Simulation summary

r²SCAN+U predicts that magnesium iron neptunium oxide (MgFeNpO6) (P-31c, No. 163) has a shortest Np–O bond length of 2.01 Å, a shortest Fe–O bond length of 2.06 Å and a shortest Mg–O bond length of 2.07 Å.

r²SCAN+rVV10 predicts that KLuGeS4 (P21, No. 4) has a shortest Ge–S bond length of 2.18 Å, a shortest Lu–S bond length of 2.73 Å and a shortest K–S bond length of 3.14 Å.

DFT (r2SCAN) predicts that strontium yttrium copper oxide (Sr2YCu3O7) (Pmmm, No. 47) has a shortest Cu–O bond length of 1.84 Å, a shortest Y–O bond length of 2.36 Å and a shortest Sr–O bond length of 2.67 Å.

r²SCAN+rVV10 gives C16H18O4 (P-1, No. 2) a shortest C–H bond length of 1.09 Å, a shortest C–O bond length of 1.21 Å and a distance between nearest carbon atoms of 1.50 Å.

DFT (r2SCAN) predicts that NaLi3Pb2O6 (C2/m) has a shortest Li–O bond length of 2.14 Å, a shortest Pb–O bond length of 2.17 Å and a shortest Na–O bond length of 2.35 Å.

DFT (r2SCAN) gives calcium rhodium boride (CaRh12B6) (R-3m, No. 166) a shortest Rh–B bond length of 2.19 Å and a shortest Ca–Rh bond length of 3.30 Å.

DFT (r2SCAN) predicts that erbium osmium germanide (Er4Os7Ge6) (Im-3m, No. 229) has a shortest Os–Ge bond length of 2.58 Å and a shortest Er–Os bond length of 2.93 Å.

DFT (r2SCAN) gives sodium cadmium indium fluoride (NaCdInF6) (P42nm, No. 102) a shortest In–F bond length of 2.08 Å, a shortest Cd–F bond length of 2.21 Å and a shortest Na–F bond length of 2.24 Å.

DFT (r2SCAN) predicts that the Co-Ni-Ir compound Co14NiIr (P4/mmm, No. 123) has a distance between nearest cobalt atoms of 2.46 Å, a shortest Co–Ir bond length of 2.51 Å and a shortest Co–Ni bond length of 2.51 Å.

DFT (r2SCAN) gives BaAu2Al (Pnma) a shortest Au–Al bond length of 2.57 Å and a shortest Ba–Au bond length of 3.30 Å.

DFT (r2SCAN) predicts that potassium thorium fluoride (K2ThF6) (Immm, No. 71) has a shortest Th–F bond length of 2.27 Å and a shortest K–F bond length of 2.68 Å.

DFT (r2SCAN) gives Y6CoRh2 (P21/c) a shortest Y–Co bond length of 2.57 Å and a shortest Y–Rh bond length of 2.77 Å.

DFT (r2SCAN) predicts that the V-Fe-Pt compound V3FePt12 (P4/mmm, No. 123) has a shortest V–Pt bond length of 2.74 Å, a shortest Fe–Pt bond length of 2.75 Å and a distance between nearest platinum atoms of 2.75 Å.

DFT (r2SCAN) gives the Nb-Ru-Au compound Nb2RuAu (P4/mmm, No. 123) a shortest Nb–Ru bond length of 2.72 Å and a distance between nearest gold atoms of 2.91 Å.

DFT (r2SCAN) predicts that the Mg-Ir-In compound Mg4Ir2In5 (P2/m, No. 10) has a shortest Mg–Ir bond length of 2.66 Å, a shortest Ir–In bond length of 2.71 Å and a distance between nearest indium atoms of 3.05 Å.

DFT (r2SCAN) gives rubidium sodium ruthenium fluoride (Rb2NaRuF6) (Fm-3m, No. 225) a shortest Ru–F bond length of 2.00 Å, a shortest Na–F bond length of 2.25 Å and a shortest Rb–F bond length of 3.01 Å.

DFT (r2SCAN) gives the Ga-Sn-Bi compound Ga4SnBi (F-43m, No. 216) a distance between nearest gallium atoms of 2.85 Å, a shortest Ga–Bi bond length of 3.35 Å and a shortest Ga–Sn bond length of 3.35 Å.

DFT (r2SCAN) predicts that calcium nickel silicide (CaNi2Si3) (Cmcm, No. 63) has a shortest Ni–Si bond length of 2.30 Å and a shortest Ca–Si bond length of 3.10 Å.

DFT (r2SCAN) predicts that the Cu-Zn compound CuZn3 (Pmmn, No. 59) has a shortest Cu–Zn bond length of 2.60 Å.

r²SCAN+rVV10 gives Ba6Bi2PN (P21/c, No. 14) a shortest Ba–N bond length of 2.78 Å, a shortest Ba–P bond length of 3.11 Å and a shortest Ba–Bi bond length of 3.55 Å.

DFT (r2SCAN) predicts that Ba2EuO4 (I4/mmm) has a shortest Eu–O bond length of 2.19 Å and a shortest Ba–O bond length of 2.53 Å.

r²SCAN+U+rVV10 gives thallium copper vanadium chloride (TlCuVCl5) (C2/c, No. 15) a shortest Cu–Cl bond length of 2.29 Å, a shortest V–Cl bond length of 2.38 Å and a shortest Tl–Cl bond length of 3.06 Å.

r²SCAN+U predicts that barium cobalt fluoride (Ba2CoF6) (Cmce, No. 64) has a shortest Co–F bond length of 2.03 Å and a shortest Ba–F bond length of 2.66 Å.

r²SCAN+U gives iron titanium fluoride (FeTiF6) (P-1, No. 2) a shortest Ti–F bond length of 1.87 Å and a shortest Fe–F bond length of 2.02 Å.